At the r2SCAN level, La4TiO4Se4 [C2/m] shows a bandgap (r2SCAN, SOC not included) of 0.83 eV. According to r2SCAN, CsBiNb2O7 [Pmc21] has a bandgap (r2SCAN, SOC not included) of 3.05 eV.